Formula & Space group & Case & Method & Result \\
\hline
LaPt$_2$Zn$_2$ & P4/mmm & - & PBEsol+SOC & N(E) within ~0.2 eV of E$_F$ 0.478 states/eV per atom \\
AtIBr2 & Cmc21 & - & SOGGA11-X & calculated band gap 2.92 eV \\
RuRhSi2 & Cm & - & DFT-r2SCAN & L* 72; CIELAB a* -1; CIE b* -4; colour coordinate C* (CIELAB) 4 \\
Li3CuB3O7 & P-1 & - & DFT-r2SCAN & G-modulus 33.0 GPa; modulus of elasticity 84.1 GPa; Poisson's ratio ν 0.27; density 2.81 g/cm³; bulk modulus −V(∂P/∂V) 44.9 GPa; universal elastic anisotropy index 5.5 \\
CeCoGe$_2$ & Cmcm & - & DFT-r2SCAN & average Ce Bader charge 1.50 e; average Co Bader charge -0.42 e; average Ge Bader charge -0.54 e \\
Sc2Co2AgZn5 & P4/mbm & - & DFT-r2SCAN & principal component of the electric field gradient at the scandium site -4.35 ×10²¹ V/m²; η$_Q$(Sc) 0.36; magnitude of C$_Q$(Sc) 23.2 MHz; frequency of the uppermost Sc NQR line 4.90 MHz; principal component of the electric field gradient at the cobalt site 2.30 ×10²¹ V/m²; η$_Q$(Co) 0.08 \\
Fe$_2$Si (diiron silicide) & P$\bar{3}$m1 & under biaxial strain of +0.5% in the (0001) plane & DFT-PBEsol & N(E) within ~0.2 eV of E$_F$ 0.575 states/eV per atom; spin polarisation in the vicinity of the Fermi level 53.56 %; largest atomic spin magnetic moment 2.558 μ_B; strain energy per atom 0.875 meV atom⁻¹; average in-plane stress (tensile positive) 2.722 GPa \\
α-tin(II) oxide & - & N-for-O substitution adjacent to a Sn vacancy (N$_{\mathrm{O}}$–V$_{\mathrm{Sn}}$) & DFT-HSE06 & magnetic moment (q = -1) 0 μ_B; magnetic moment (q = -3) 0 μ_B \\
P$\bar{3}$m1 HfTe$_2$(0001) deposited on Pm$\bar{3}$m TiRe(111) & - & - & r²SCAN+rVV10 & minimum distance across the interface d$_{min}$ 2.57 Å; contact potential difference 0.34 eV \\
Y$_4$Cu$_2$ZnAl & R$\bar{3}$m & - & DFT-r2SCAN & mean atomic volume 22.2 A^3/atom \\
Rh$_7$Ir$_5$ & Cmmm & - & DFT-r2SCAN & average Rh Bader charge 0.06 e; average Ir Bader charge -0.08 e \\
Eu$_3$InO$_6$ & Cmc2$_1$ & - & DFT-r2SCAN & principal component of the electric field gradient at the indium site -13.0 ×10²¹ V/m²; η$_Q$(In) 0.39; magnitude of C$_Q$(In) 243 MHz; frequency of the uppermost In NQR line 40.0 MHz \\